DFT results

According to r²SCAN, SnMnTl$_{2}$Te$_{4}$ [#121] (biaxially strained by -1% in the (001) plane) has a perpendicular strain ε$_{⊥}$ along the (001) normal of 0.527 %.
According to r²SCAN, MgSeO$_{4}$ [#82] (biaxially strained by +0.75% in the (001) plane) has a perpendicular strain ε$_{⊥}$ along the (001) normal of -0.855 %.